Li2O2 (C2/m), free carriers (electrons) by r2SCAN with spin–orbit coupling → thermoelectric power (TEP) at 900 K with doping of 1e+18 per cubic centimetre -711 μV/K, thermoelectric power (TEP) at 900 K with doping of 1e+19 per cubic centimetre -513 μV/K, thermoelectric power (TEP) at 900 K with doping of 1e+20 per cubic centimetre -316 μV/K, thermoelectric power (TEP) at 900 K with doping of 1e+21 per cubic centimetre -136 μV/K
C10H6Cl2N2S2 (P-1) by HSE → calculated direct gap Eg^dir 3.24 eV, calculated band gap with SOC 3.19 eV
LiHSeO3 (P212121) by r²SCAN → stiffness coefficient c44 12.6 GPa, stiffness coefficient c55 14.7 GPa, stiffness coefficient c66 10.7 GPa
KFeF4 (Cmcm) by r2SCAN+U shifted to the HSE06 gap → a-axis refractive index at 589 nm 1.49, real part of the refractive index for E ∥ b at 589 nm 1.52, nc(589 nm) 1.49
Sc4ZrN5 (I4/m), spin-orbit: if heavy by anisotropic Eliashberg theory in r2SCAN → r2SCAN superconducting critical temperature from the anisotropic Eliashberg equations with any spin–orbit coupling (SOC) correction applied 0.0 K
Au3Ag7 (C2/m) by GGA-PBEsol (remark: doubtful) → D(E) averaged from about 0.2 eV below to about 0.2 eV above EF 0.224 states/eV per atom
HgP2 (P63/mmc) by r²SCAN → unit-cell parameter a 3.278 Å, c-axis length 15.23 Å
Cs5IrO6 (C2/m) by r²SCAN → calculated band gap of the insulating spin channel 1.13 eV
CuAgGe2N2O2 (Pm) by r²SCAN → lowest optical-branch frequency at the BZ center (negative for an imaginary mode) 63.42 cm⁻¹
LuCo2Ge2 (I4/mmm), (100) surface plane, slab thickness = 7.7 Å by LDA → work function φ 4.56 eV
Al4SeS3 (Cm) by rev-vdW-DF2 → harmonic average of the effective mass of holes over crystal directions 0.531 mₑ
Mn3CoB4 (Pm), (001) surface plane, Mn termination above B by r²SCAN → work function φ 3.39 eV
Sc2Rh5Sb (Pbam) by r²SCAN → orbital-resolved DOS at EF for Sc 3d (eV⁻¹ per Sc atom) 0.16, orbital-resolved DOS at EF for Rh 4d (eV⁻¹ per Rh atom) 0.65, orbital-resolved DOS at EF for Sb 5s (eV⁻¹ per Sb atom) 0.015, orbital-resolved DOS at EF for Sb 5p (eV⁻¹ per Sb atom) 0.18
CsKZrSe3 (C2/c) by HSE → calculated direct gap Eg^dir 2.56 eV, calculated band gap with SOC 2.39 eV
BaV(SO4)2 (R-3), 300 K by r2SCAN+U → κL 3.0 W/m·K, isotopically pure lattice thermal conductivity 3.0 W/m·K, κ_lat (grain size 100 nm) 2.3 W/m·K, lattice thermal diffusivity 1.4 mm²/s, ρc_v 2.11 MJ/(m³ K), heat-capacity-weighted anharmonic linewidth (% of frequency) 2.2
Li3PbBi3ZnCl16 (P-4) by r2SCAN+rVV10 → rigidity modulus 10.7 GPa, E-modulus 29.4 GPa
Pb2AuI7 (P-1) by HSE06 with spin–orbit coupling → intrinsic Seebeck coefficient at 600 K with DOS scattering -360 μV/K, intrinsic Seebeck coefficient at 900 K with DOS scattering -358 μV/K
Cs2CaMgP2 (P-4m2) by GGA-PBEsol → C13 14.86 GPa, C33 32.21 GPa, C44 11.51 GPa, ν (Hill average) 0.239, polycrystalline longitudinal sound velocity 3.587 km/s, transverse acoustic velocity vT in polycrystalline form 2.102 km/s
Ca2YPt3 (Cmmm) by r²SCAN → Re(ε) at 633 nm -14, imaginary part of the relative permittivity at 633 nm 14
RhCu4Ag4 (I4/mmm) by r2SCAN+rVV10 (remark: doubtful: it includes the strain energy of another functional's geometry) → formation enthalpy 0.16 eV per atom
C24H20BNa (I-42m) by r2SCAN+rVV10 (remark: has imaginary modes; without LO-TO splitting) → highest optical phonon frequency at Γ 3195 cm⁻¹
NbIr8 (I4/mmm), (110) surface plane, slab thickness = 17.4 Å by HISS → D(E) averaged from about 0.2 eV below to about 0.2 eV above EF 0.681 states/eV per atom
La4Ti3O12 (R-3), +2.25% biaxial strain in the (0001) plane, other dimensions held by GGA-PBEsol → strain-induced change in total energy 15.37 meV/atom, mean in-plane stress (negative in compression) 8.645 GPa
AcCu2GeSi (I4mm) by r²SCAN → orbital-resolved DOS at EF for Ac 6d (eV⁻¹ per Ac atom) 0.36, orbital-resolved DOS at EF for Ac 5f (eV⁻¹ per Ac atom) 0.10, orbital-resolved DOS at EF for Cu 3d (eV⁻¹ per Cu atom) 0.11, orbital-resolved DOS at EF for Ge 4s (eV⁻¹ per Ge atom) 0.026, orbital-resolved DOS at EF for Ge 4p (eV⁻¹ per Ge atom) 0.31, orbital-resolved DOS at EF for Si 3p (eV⁻¹ per Si atom) 0.29